Calculated properties

Sc2Cu6Al (P-3m1) by r2SCAN meta-GGA -> Cu–Cu nearest-neighbor distance 2.43 Å, dNN(Cu–Al) 2.46 Å, dNN(Sc–Cu) 2.80 Å
Cl6 Li1 Sn1 V1 (#163) by r2SCAN+U -> dNN(V–Cl) 2.40 Å, dNN(Li–Cl) 2.54 Å, dNN(Sn–Cl) 2.85 Å
LiCuZrS3 (P21/m) by r2SCAN meta-GGA -> dNN(Cu–S) 2.26 Å, dNN(Li–S) 2.47 Å, dNN(Zr–S) 2.56 Å
Ac1 Cu1 O3 (#221) by r2SCAN meta-GGA -> dNN(Cu–O) 1.96 Å, dNN(Ac–O) 2.77 Å
C₁₂H₁₁NO₂ (#2) by r2SCAN+rVV10 -> dNN(C–H) 1.08 Å, dNN(C–N) 1.16 Å, dNN(C–O) 1.21 Å, C–C nearest-neighbor distance 1.36 Å
Ag2 Br8 Na1 Sb1 (#10) by r2SCAN+rVV10 -> dNN(Ag–Br) 2.67 Å, dNN(Sb–Br) 2.67 Å, dNN(Na–Br) 2.84 Å
Be1 K2 S2 (#72) by r2SCAN meta-GGA -> dNN(Be–S) 2.17 Å, dNN(K–S) 3.14 Å
Cu1 Pt4 Sb3 Y2 (#115) by r2SCAN meta-GGA -> dNN(Pt–Sb) 2.52 Å, dNN(Pt–Cu) 2.58 Å, dNN(Y–Sb) 3.34 Å
Ba3 Fe2 In1 O8 (#164) by r2SCAN+U -> dNN(Fe–O) 1.76 Å, dNN(In–O) 2.15 Å, dNN(Ba–O) 2.44 Å
Ba3AuZn3 (C2/m) by r2SCAN meta-GGA -> dNN(Au–Zn) 2.69 Å, Zn–Zn nearest-neighbor distance 2.79 Å, dNN(Ba–Zn) 3.32 Å
Au3 Cu1 In3 Pd2 (#189) by r2SCAN meta-GGA -> dNN(Cu–Au) 2.63 Å, dNN(Pd–Au) 2.81 Å, dNN(Pd–In) 2.86 Å
Ac2 N6 Np1 Pu1 (#14) by r2SCAN meta-GGA -> dNN(Pu–N) 1.95 Å, dNN(Np–N) 2.01 Å, dNN(Ac–N) 2.63 Å
Fe1 La3 O7 (#63) by r2SCAN meta-GGA -> dNN(Fe–O) 1.85 Å, dNN(La–O) 2.30 Å
Ge2V2O7 (C2/c) by r2SCAN+U -> dNN(Ge–O) 1.72 Å, dNN(V–O) 1.86 Å
Cl10 K4 O1 W2 (#139) by r2SCAN+U+rVV10 -> dNN(W–O) 1.87 Å, dNN(W–Cl) 2.41 Å, dNN(K–Cl) 3.18 Å
N4 Sr1 W1 Zn2 (#121) by r2SCAN meta-GGA -> dNN(W–N) 1.87 Å, dNN(Zn–N) 2.08 Å, dNN(Sr–N) 2.52 Å
barium orthogermanate (#33) by r2SCAN meta-GGA -> dNN(Ge–O) 1.75 Å, dNN(Ba–O) 2.55 Å
Al1 Ca2 Sn1 (#11) by r2SCAN meta-GGA -> dNN(Al–Sn) 2.76 Å, dNN(Ca–Al) 3.28 Å
B2 Ho1 Ru3 (#191) by r2SCAN meta-GGA -> dNN(Ru–B) 2.18 Å, Ho–Ho nearest-neighbor distance 3.01 Å
Ce1 Cu1 F8 Na2 (#2) by r2SCAN meta-GGA -> dNN(Cu–F) 1.87 Å, dNN(Ce–F) 2.15 Å, dNN(Na–F) 2.27 Å
B2 WMo (Pm-3m) by r2SCAN meta-GGA -> dNN(W–Mo) 2.74 Å
Mn1 Rh4 Ti3 (#123) by r2SCAN meta-GGA -> dNN(Ti–Rh) 2.65 Å, dNN(Mn–Rh) 2.69 Å
Bi1 Ni2 Y5 (#140) by r2SCAN meta-GGA -> dNN(Y–Ni) 2.86 Å, dNN(Y–Bi) 3.31 Å
Ba3CaSn2 (Ibam) by r2SCAN meta-GGA -> dNN(Ca–Sn) 3.29 Å, dNN(Ba–Sn) 3.47 Å
Ag1 K3 Se6 Zr2 (#12) by r2SCAN+rVV10 -> dNN(Zr–Se) 2.71 Å, dNN(Ag–Se) 2.87 Å, dNN(K–Se) 3.14 Å
Ir1 Sc1 Zn1 (#189) by r2SCAN meta-GGA -> dNN(Ir–Zn) 2.60 Å, dNN(Sc–Ir) 2.78 Å
Ba2EuTe3 (P-3m1) by r2SCAN+rVV10 -> dNN(Eu–Te) 3.32 Å, dNN(Ba–Te) 3.48 Å
Am1 K3 O8 P2 (#11) by r2SCAN meta-GGA -> dNN(P–O) 1.52 Å, dNN(Am–O) 2.33 Å, dNN(K–O) 2.64 Å
Ba2 Sr1 Te7 Th1 (#44) by r2SCAN+rVV10 -> Te–Te nearest-neighbor distance 2.75 Å, dNN(Th–Te) 3.17 Å, dNN(Sr–Te) 3.39 Å, dNN(Ba–Te) 3.45 Å
Pd1 Sc2 Sn1 (#11) by r2SCAN meta-GGA -> dNN(Sc–Pd) 2.80 Å, dNN(Pd–Sn) 2.85 Å
Ag1 Pd1 Zn14 (#123) by r2SCAN meta-GGA -> Zn–Zn nearest-neighbor distance 2.67 Å, dNN(Ag–Zn) 2.72 Å, dNN(Pd–Zn) 2.72 Å
Ni1 Zn2 Zr6 (#189) by r2SCAN meta-GGA -> dNN(Zr–Ni) 2.60 Å, dNN(Zr–Zn) 2.92 Å